NaTi2(PO4)3 (R-3c); HSE06 hybrid DFT; theoretical band gap: 4.3 eV
Ni<sub>2</sub>SbTe (P-6m2); r2SCAN meta-GGA; theoretical band gap: 0.0 eV
Sr<sub>2</sub>AsCl (R-3m); HISS; theoretical band gap: 2.3 eV
Sr<sub>2</sub>Mn<sub>2</sub>OTe<sub>2</sub>F<sub>2</sub> (I4/mmm); sX-LDA; theoretical band gap: 2.8 eV
La<sub>6</sub>P<sub>5</sub> (C2/m); r²SCAN+rVV10; theoretical band gap: 0.0 eV
KUF<sub>6</sub> (R-3); HSE06 hybrid DFT; theoretical band gap: 4.3 eV
BaPdSn (P213); HSE06 hybrid DFT; theoretical band gap: 0.0 eV
CaSb2Te4 (R-3m); HSE06 hybrid DFT; theoretical band gap: 1.1 eV